Calculated properties

Ca2RhPd (P4/mmm) | DFT-r2SCAN | field gradient Vzz (Ca) 0.79 ×10²¹ V/m² | field gradient's asymmetry (Ca) 0.00 | quadrupole coupling size (Ca) 0.778 MHz | highest NQR line (Ca) 0.167 MHz | field gradient Vzz (Rh) 1.09 ×10²¹ V/m² | field gradient's asymmetry (Rh) 0.00